Computed values

* Ga4In2TeS3Se2 (space group Cm, monoclinic): r2SCAN+rVV10+SOC energy of mixing ΔE_mix (reference states: InGa2Te2Se and InGa2S2Se, both in space group Cm) 4.794 meV per atom